LaFe2Ge2 (lanthanum iron germanide) in I4/mmm, No. 139, (103) surface plane, Fe-terminated, with Ge beneath
functional: r2SCAN meta-GGA
surface formation energy: 1.07 J m-2

CsTcO4 (cesium technetium oxide) in Pbcn, No. 60, (010) surface plane
functional: r2SCAN+rVV10
surface formation energy: 0.19 J m-2

delafossite AgCoO2 in R-3m, (01-15) surface, no spin
functional: r2SCAN+U
surface formation energy: 1.61 J m-2

C2H2AgClN2S2 in P212121, (010) surface, ending in H over S, N and C
functional: r2SCAN+rVV10
surface formation energy: 0.33 J m-2

AgAl5S8 (silver aluminum sulfide) in F-43m, No. 216, (110) surface plane, terminated by S (out of AlS2), with AlS (out of AlS2) and AgAl3S4 beneath
functional: r2SCAN meta-GGA
surface formation energy: 0.61 J m-2

As2 O8 Sr3 in R-3m, No. 166, (0001) surface plane
functional: r2SCAN meta-GGA
surface formation energy: 0.69 J m-2

MnCo3Ge2 (manganese cobalt germanide) in P-3m1, No. 164, (11-20) surface plane
functional: r2SCAN meta-GGA
surface formation energy: 1.66 J m-2

CsCeF5 (cesium cerium fluoride) in P2_1/c, No. 14, (001) surface plane, CsF-terminated, with Cs beneath
functional: r2SCAN meta-GGA
surface formation energy: 0.31 J m-2

F6 Ge1 Yb1 in R-3, No. 148, (01-12) surface plane
functional: r2SCAN meta-GGA
remark: perhaps lowered by a distortion
surface formation energy: 0.35 J m-2

ordered Zr0.5Ti0.5 in Amm2, No. 38, (010) surface plane, Zr-terminated, with Zr and 2 Ti beneath
functional: r2SCAN meta-GGA
surface formation energy: 1.53 J m-2

Y2Zn5Si in Cmcm, (100) surface
functional: r2SCAN+rVV10
surface formation energy: 1.68 J m-2

Ca5ZnO6 (calcium zinc oxide) in C2/m, No. 12, (10-1) surface plane
functional: r2SCAN+rVV10
surface formation energy: 0.90 J m-2